Compound  Space group  Theory  Result
B2 RuAl  -  vdW-DF-cx  unit cell volume (2 atoms) 26.86 Å³; volume per atom 13.43 Å³
Mg$_2$Sc$_3$Cu  P4/mmm  PBEsol  cell volume (6 atoms) 124.5 Å³